{"compound": "trigonal La₂GdN₃", "space_group": "#164", "method": "DFT-r2SCAN", "bulk modulus K [GPa]": 139}
{"compound": "tetragonal ZnVO₃", "space_group": "#107", "method": "DFT-r2SCAN", "E_f [eV/atom]": -2.17}
{"compound": "rhombohedral Pd₂Be₁₁", "space_group": "#160", "method": "DFT-r2SCAN", "mean atomic volume [Å^3/atom]": 8.9}
{"compound": "CdI2-type TiBr2", "space_group": "P-3m1", "method": "HSE06+D3", "maximum local magnetic moment [μ_B]": 1.56, "saturation magnetic polarisation Js [T]": 0.00, "energy advantage of parallel spin alignment over the best alternative arrangement [meV per magnetic atom]": -40}
{"compound": "monoclinic Mg₆BiSb₃", "space_group": "#8", "method": "LAK", "remark": "doubtful: it includes the strain energy of another functional's geometry", "E_f [eV/atom]": -0.25}
{"compound": "cristobalite-type BAsO4", "space_group": "I-4", "method": "PET-OMAD-S (machine-learned potential)", "GH [GPa]": 44.01, "Young's modulus (Voigt–Reuss–Hill average) [GPa]": 104.0, "stiffness matrix element C11 [GPa]": 118.2, "stiffness matrix element C12 [GPa]": -6.88, "stiffness matrix element C13 [GPa]": 42.25, "stiffness matrix element C33 [GPa]": 106.1}
{"compound": "tetragonal Nd₂SbTe", "space_group": "#123", "method": "PBEsol, quasi-harmonic to first order", "mean linear CTE (300–1000 K, PBEsol) [10⁻⁶/K]": 11.1, "PBEsol coefficient of linear thermal expansion (CLTE) at 300 K, averaged over the three axes [10⁻⁶/K]": 10.8, "mode-averaged Grüneisen parameter at 300 K calculated with the PBEsol functional": 1.57, "isochoric thermal pressure coefficient at 300 K calculated with the PBEsol functional [MPa/K]": 2.06}
{"compound": "RhAgCu2", "space_group": "P4/mmm", "method": "MACE-MPA-0 (machine-learned potential)", "lowest zone-center optical phonon frequency (negative if imaginary) [1/cm]": -25.47}
{"compound": "rhombohedral Hf₂CO", "space_group": "#166", "method": "DFT-r2SCAN", "D(E) averaged from about 0.2 eV below to about 0.2 eV above EF [states/eV per atom]": 0.248, "average electron speed at the Fermi level [10⁵ m/s]": 7.441, "directionally averaged bare plasma frequency [eV]": 6.175, "in-plane Drude plasma frequency [eV]": 7.085, "Drude plasma energy ħω_p along the c axis [eV]": 3.742, "directionally averaged resistivity–mean free path product [10⁻¹⁶ Ω m²]": 12.02}
{"compound": "monoclinic Cs₂SiTe₃", "space_group": "#12", "method": "r2SCAN+rVV10", "computed Kane energy EP of the lowest direct interband transition [eV]": 0.00, "computed optical absorption edge minus bandgap [eV]": 0.56}
{"compound": "trigonal copper dialuminide", "space_group": "#164", "method": "DFT-PBEsol", "ρλ along the c-axis [10⁻¹⁶ Ω m²]": 13.75}
{"compound": "monoclinic CoFe₂O₂F₄", "space_group": "#14", "method": "r2SCAN+U", "largest altermagnetic splitting between spin-up and spin-down bands [eV]": 0.19, "average AM spin splitting [eV]": 0.035, "energy by which the lowest altermagnetic ordering is favored over its best non-AM competitor [meV per magnetic atom]": 12.2}
{"compound": "TaNb2B6", "space_group": "R-3m", "method": "DFT-PBEsol", "computed E_gap [eV]": 0.00}
{"compound": "cubic RuTi", "space_group": "#221", "system": "at the lattice parameters of RuAl", "method": "DFT-r2SCAN", "λep": 0.131, "mean free path of electrons at 300 K [nm]": 40.88}
{"compound": "monoclinic In₂Ga₃AlN₆", "space_group": "#8", "method": "MACE-MPA-0+D3(BJ) (machine-learned potential)", "GH [GPa]": 82.17, "Young's modulus (Voigt–Reuss–Hill average) [GPa]": 209.2, "VRH Poisson's ratio": 0.273, "Vickers hardness predicted by an empirical model [GPa]": 12.41, "longitudinal wave velocity of the polycrystalline aggregate [km s⁻¹]": 6.566, "polycrystalline transverse sound velocity [km s⁻¹]": 3.671}
{"compound": "orthorhombic Mg₂SbN₃", "space_group": "#63", "method": "r2SCAN+rVV10", "mean atomic volume [Å^3/atom]": 12.6}
{"compound": "hexagonal vanadium diboride", "space_group": "#191", "system": "at the lattice parameters of TaB₂", "expt.": "unstrained VB2 (P6/mmm): Debye temperature 880 K", "method": "DFT-r2SCAN", "Debye temperature from elastic constants [K]": 902.4}
{"compound": "TiWRhCu", "space_group": "P4mm", "method": "DFT-PBEsol", "ρλ figure of merit for basal-plane transport [10⁻¹⁶ Ω m²]": 10.59, "ρλ along the c-axis [10⁻¹⁶ Ω m²]": 18.53}
{"compound": "AuCuIn", "space_group": "F-43m", "system": "on the lattice of AuAgIn", "method": "DFT-PBE", "D(E) averaged from about 0.2 eV below to about 0.2 eV above EF [states/eV per atom]": 0.438, "average electron speed at the Fermi level [10⁵ m/s]": 9.937}
{"compound": "tetragonal calcium silicon nitride", "space_group": "#122", "method": "DFT-r2SCAN", "ρ [g/cm³]": 3.33, "energy relative to competing phases [meV/atom]": -50, "cohesive energy (E_coh) [eV/atom]": 5.51}
{"compound": "BiIn2", "space_group": "Fm-3m", "system": "on the lattice of AuIn2", "method": "DFT (LDA)", "average electron speed at the Fermi level [10⁵ m/s]": 8.330}
{"compound": "Ag2BiI5", "space_group": "I4/m", "method": "r2SCAN+rVV10", "electron band mass [mₑ]": 0.21}
{"compound": "Tl2ZnI4", "space_group": "P21", "method": "DFT-PBE", "ρ [g/cm³]": 5.09, "energy relative to competing phases [meV/atom]": 1, "cohesive energy (E_coh) [eV/atom]": 2.14}
{"compound": "T2-MgAl₂C₂", "space_group": "#164", "method": "DFT-PBEsol", "Debye temperature from elastic constants [K]": 826.1}